Simulation summary

With r²SCAN with HSE06 band edges, we obtain for O vacancy in Ba2DySbO6 [Fm-3m] (remark: further charges may be stable) an emission width at 300 K (electron capture at charge +1) of 0.70 eV.

With HSE06 hybrid DFT, we obtain for the Mg_Sc–Mg_Sc complex in cubic Sc2O3 (remark: the host may rearrange around Mg_Sc–Mg_Sc(+2); shallow levels aren't counted) a highest stable charge of 2 e.

With SevenNet-0 (machine-learned potential), we obtain for rhombohedral CuGePSe [R3m] a lowest optical phonon at the zone centre (negative if imaginary) of 48.69 cm⁻¹.

Calculations on CsK2AgO2 [I4/mmm] with r²SCAN+rVV10 yield a volume of 23.1 Å³/atom.

With r2SCAN meta-GGA, we obtain for Ca2ZnWN4 [Pmn21] an energy of formation of -0.95 eV/atom.

Calculations on rhombohedral TiNiY2O6 [R3] with r²SCAN+U shifted to the HSE06 gap yield a refractive index at long wavelengths of 2.10, an electronic permittivity of 4.42, a refractive index at 589 nm of 2.15, a birefringence at long wavelengths of 0.050, a birefringence at 589 nm of 0.053 and a Abbe number of 29.

With r2SCAN meta-GGA, we obtain for LiCdZnF6 [P42nm] a plasma frequency of 1.39 eV, a rms Fermi velocity of 1.91 ×10⁵ m/s, a resistivity times mean free path of 49.0 ×10⁻¹⁶ Ω m², a lowest plasma frequency of 0.39 eV, a highest plasma frequency of 1.68 eV and a resistivity times mean free path along best axis of 33.7 ×10⁻¹⁶ Ω m².

Calculations on Zr4RhCu [Cmmm] with MACE-MPA-0 (machine-learned potential) yield a lowest optical phonon at the zone centre (negative if imaginary) of 63.91 cm⁻¹.